When Rb₂SrPbBr₆ (P2₁/c) (under uniaxial strain of -1.2% in the [100] direction) is calculated with PBE, the longest distance from Rb to its first shell of neighbours is 4.178 Å and the mean transverse strain is 0.298 %.